{"formula": "YMgCu4", "sg": "F-43m", "case": "(211) surface", "xc": "r²SCAN", "E_surf [J/m²]": 1.51}
{"formula": "Re2GaAlSi2", "sg": "P4mm", "case": "(001) surface", "xc": "r²SCAN", "remark": "may be polar", "E_surf [J/m²]": 2.02}
{"formula": "(100)-oriented tetragonal NaFe₄B₄ surface", "sg": "P4₂/n, #86", "xc": "r²SCAN", "E_surf [J/m²]": 1.63}
{"formula": "(110)-oriented monoclinic Ge₅Te₆ surface", "sg": "C2/m, #12", "case": "slab thickness = 17.5 Å", "xc": "r²SCAN+rVV10+SOC", "remark": "doubtful: it includes the strain energy of another functional's geometry", "E_surf [J/m²]": 0.32}
{"formula": "(10-1)-oriented monoclinic Ga(NO₂)(NO₃)₄ surface", "sg": "C2, #5", "xc": "r²SCAN+rVV10", "E_surf [J/m²]": 0.21}
{"formula": "(11-23)-oriented rhombohedral SrCd₂As₆O₁₈ surface", "sg": "R-3m, #166", "xc": "r²SCAN+rVV10", "E_surf [J/m²]": 0.98}
{"formula": "(210)-oriented cubic NaWO₃ surface", "xc": "r²SCAN", "E_surf [J/m²]": 1.43}
{"formula": "(110)-oriented orthorhombic CaMgSnS₄ surface", "sg": "Pmc2₁, #26", "xc": "r²SCAN+rVV10", "E_surf [J/m²]": 0.83}
{"formula": "(130)-oriented orthorhombic Ca₂Pt₄Zn₃ surface", "sg": "Cmce, #64", "xc": "r²SCAN", "E_surf [J/m²]": 1.23}
{"formula": "(111)-oriented orthorhombic Nd₂Co₂In surface", "sg": "Cmmm, #65", "xc": "r²SCAN", "E_surf [J/m²]": 1.18}
{"formula": "(010)-oriented orthorhombic ordered InSb₀.₂₅As₀.₇₅ surface", "sg": "Pmn2₁, #31", "xc": "r²SCAN", "E_surf [J/m²]": 0.44}
{"formula": "(150)-oriented orthorhombic Hg₂XeF₆ surface", "sg": "Cmce, #64", "xc": "r²SCAN", "remark": "perhaps lowered by a distortion", "E_surf [J/m²]": 0.18}
{"formula": "(101)-oriented tetragonal Zr₅Ti₄Ir₄ surface", "sg": "I4/m, #87", "case": "slab thickness = 4.0 Å", "xc": "r²SCAN", "E_surf [J/m²]": 2.00}
{"formula": "Na4UO5", "sg": "I4/m", "case": "(001) surface, 9.2 Å film", "xc": "r²SCAN", "E_surf [J/m²]": 0.60}
{"formula": "(111)-oriented tetragonal In₂SnS surface", "sg": "I-42d, #122", "xc": "r²SCAN+rVV10", "E_surf [J/m²]": 0.59}
{"formula": "(001)-oriented B19 WIr surface", "sg": "Pmma, #51", "xc": "r²SCAN", "E_surf [J/m²]": 2.69}
{"formula": "(101)-oriented tetragonal B₂AsP surface", "sg": "I-42d, #122", "xc": "r²SCAN", "remark": "may be polar", "E_surf [J/m²]": 1.99}
{"formula": "(001)-oriented monoclinic Al₂O₃ surface", "sg": "C2/c, #15", "xc": "GGA-PBEsol", "remark": "may be polar", "E_surf [J/m²]": 1.62, "experimental value": "Al2O3 (phase not stated): mean surface energy = 0.905 J/m² (face)"}
{"formula": "(121)-oriented triclinic CuC₅N₂H₅I surface", "sg": "P-1, #2", "case": "H-terminated, with I beneath", "xc": "r²SCAN+rVV10", "E_surf [J/m²]": 0.17}
{"formula": "(011)-oriented orthorhombic BaPbTi₂O₆ surface", "sg": "Amm2, #38", "xc": "r²SCAN", "remark": "may be polar", "E_surf [J/m²]": 1.13}
{"formula": "(110)-oriented monoclinic Eu₃Al₂P₄ surface", "sg": "C2/c, #15", "case": "AlP-terminated, with Eu beneath", "xc": "r²SCAN", "E_surf [J/m²]": 0.88}
{"formula": "(011)-oriented orthorhombic KNiF₅ surface", "sg": "P2₁2₁2₁, #19", "case": "spin-unpolarized", "xc": "r²SCAN", "E_surf [J/m²]": 0.25}
{"formula": "(102)-oriented tetragonal Ti₂TcBe surface", "sg": "P4/mmm, #123", "xc": "r²SCAN", "E_surf [J/m²]": 2.51}
{"formula": "LaHg2", "sg": "P63/mmc", "case": "(11-21) surface", "xc": "r²SCAN", "E_surf [J/m²]": 0.79}
{"formula": "(010)-oriented orthorhombic CaLaTi₂O₆ surface", "sg": "Pmn2₁, #31", "case": "terminated by 2 O, with La beneath", "xc": "r²SCAN", "E_surf [J/m²]": 1.37}
{"formula": "(010)-oriented monoclinic Nb₂Te₃ surface", "sg": "C2/m, #12", "case": "slab thickness = 5.5 Å", "xc": "PET-OMAD-S (machine-learned potential)", "E_surf [J/m²]": 0.92}
{"formula": "(201)-oriented tetragonal Nb₂CoB₂ surface", "sg": "P4/mbm, #127", "xc": "r²SCAN", "E_surf [J/m²]": 2.94}
{"formula": "Ir4Ga5P", "sg": "Pna21", "case": "(012) surface", "xc": "GGA-PBEsol", "E_surf [J/m²]": 1.78}
{"formula": "(01-15)-oriented rhombohedral CdGaAsS surface", "sg": "R3m, #160", "xc": "r²SCAN", "remark": "may be polar", "E_surf [J/m²]": 0.79}
{"formula": "Cs3As", "sg": "P63cm", "case": "(11-21) surface", "xc": "r²SCAN+rVV10", "remark": "may be polar", "E_surf [J/m²]": 0.26}
{"formula": "(100)-oriented monoclinic Na₂BaMo₂O₈ surface", "sg": "C2/c, #15", "xc": "r²SCAN", "E_surf [J/m²]": 0.20}
{"formula": "(10-10)-oriented hexagonal delafossite CuScO₂ surface", "xc": "GGA-PBEsol", "E_surf [J/m²]": 0.81}